Calculated properties

Task: estimate the r2SCAN meta-GGA result for marcasite lithium superoxide (Pnnm, no. 58).
Answer: density 2.40 g/cm3 and formation energy ΔE_cp relative to the most competing phases 33 meV atom⁻¹

Task: estimate the r²SCAN+rVV10 result for C14H13N3O (P21, no. 4).
Answer: nearest-neighbour bond length d(C–H) 1.08 angstrom, shortest N–N distance 1.33 angstrom, nearest-neighbour bond length d(C–N) 1.35 angstrom, nearest-neighbour bond length d(C–O) 1.35 angstrom and shortest C–C distance 1.38 angstrom

Q: What does r²SCAN+rVV10 with HSE06 band edges give for P63/mmc Nb4AlC3(0001) on I-42d AgGaSe2(110) (remark: this method failed a lab check: a barrier's change between two metals on one substrate)?
A: The E_c − E_F at the interface is 0.0409 eV and the E_F − E_v at the interface is 1.35 eV.

Q: What does r2SCAN meta-GGA give for Ti4TaCo3 (P4/mmm, no. 123) (ε = +1.6% along [110], all other strain components zero)?
A: The calculated VBM–CBM gap is 0.0 eV.

Q: What does r2SCAN meta-GGA give for 6H-CaAlSi (P63/mmc, no. 194)?
A: The density is 2.36 g/cm3, the formation energy ΔE_cp relative to the most competing phases is -2 meV atom⁻¹, the E_coh per atom is 3.89 eV/atom and the Fermi-level density of states is 0.32 per eV per atom.

Q: What does r²SCAN with HSE06 band edges give for Ni(Ta) in Ag2Ta4O11 (R-3c, no. 167) (Wyckoff position 6b at (0, 0, 0))?
A: The (+/0) charge transition level above the VBM is 0.79 eV, the (+/0) charge transition level below the CBM is 3.34 eV, the (0/-) charge transition level above the VBM is 0.93 eV, the (0/-) charge transition level below the CBM is 3.20 eV, the (-/2-) charge transition level above the VBM is 1.44 eV and the (-/2-) charge transition level below the CBM is 2.69 eV.

Task: estimate the r²SCAN+rVV10 result for Ca2InBiSb (P21/m, no. 11).
Answer: second-order elastic constant C11 73.4 GPa, second-order elastic constant C12 30.6 GPa, second-order elastic constant C13 23.9 GPa, second-order elastic constant C22 68.8 GPa, second-order elastic constant C23 21.0 GPa and second-order elastic constant C33 96.3 GPa

Task: estimate the r2SCAN meta-GGA result for Rh2PdGa2 (P4/mbm, no. 127).
Answer: CIELAB lightness L* 83, a* value -3, b* 10 and CIELAB chroma C* 11